compound	symmetry	case	method	result
RuZrSc$_{2}$	Immm	-	r²SCAN	resistivity times mean free path along worst axis 17.4 ×10⁻¹⁶ Ω m²
HgO	R3m	using the CdO cell parameters	PET-OMAD-S (machine-learned potential)	lowest optical phonon at the zone centre (negative if imaginary) -27.87 cm⁻¹
K2ThBr4Cl2	C2/m	-	r2SCAN+rVV10	hole mass (along b) 1.1 m_e; hole mass (along c) 2.1 m_e
MoVZr	Imma	-	r²SCAN	mean Bader charge (Zr) 1.23 e; mean Bader charge (V) 0.06 e; mean Bader charge (Mo) -1.29 e
WSe$_{2}$	P6$_{3}$/mmc	neutral vacant selenium site	HSE06+D3	change of the net moment by a vacancy 0.00 μB
AuCs$_{2}$H$_{5}$ (100)	I4mm	6.2 Å slab	GGA-PBEsol	surface ionization energy 3.12 eV
PbSrLi$_{2}$Cl$_{6}$	R3	-	r2SCAN shifted to the HSE06 gap+SOC	refractive index at 589 nm (across c) 1.93; refractive index at 589 nm (along c) 1.88
CdCu$_{2}$GeTe$_{3}$S	Cm	-	r2SCAN+rVV10 shifted to the HSE06 gap	theoretical onset above band gap 0.18 eV; onset of direct absorption at 10 per μm 1.65 eV; direct absorption at 589 nm 31 per μm; efficiency of an ideal solar cell 0.5 μm thick by direct absorption 22.1 %
Al$_{4}$Zn$_{3}$CuCa$_{2}$	P$\bar{4}$m2	-	r²SCAN	nearest neighbours (Cu–Al) 2.49 Å; nearest neighbours (Zn–Al) 2.49 Å; nearest neighbours (Ca–Zn) 3.20 Å
MnCrNb$_{2}$	P4/mmm	-	r²SCAN	net magnetic moment 0.15 μB per atom
Ba2MgS3	Pnma	electrons	r2SCAN+SOC	highest power factor over relaxation time (300 K) 3.0 ×10¹⁰ W/(m K² s); highest power factor over relaxation time (600 K) 8.1 ×10¹⁰ W/(m K² s); highest power factor over relaxation time (900 K) 14 ×10¹⁰ W/(m K² s)
Mo$_{4}$Ta$_{5}$ (110)	I4/mmm	13.6 Å slab	HSE	theoretical band gap 0.00 eV